Simulation summary

formula	symmetry	method	result
tetragonal Cu2HgSiS4	I-42m, no. 121	r2SCAN	rms thermal displacement of S atoms parallel to c at 298 K 0.097 Å; S RMS displacement ⊥ c at 298 K 0.096 Å
CuNiPt2O6	Cmmm	r²SCAN+U	E_hull 33 meV per atom; density 9.59 g cm⁻³; formation energy with SOC -0.826 eV atom⁻¹